First-principles data

GW (G₀W₀@r2SCAN) predicts that orthorhombic AgTeO2(NO3) (No. 60) has a quasiparticle weight at valence top of 0.75.
GW (G₀W₀@HSE06) predicts that tetragonal CuAuIn2Te4 (No. 82) has a quasiparticle weight at valence top of 0.75 and a quasiparticle weight at conduction bottom of 0.77.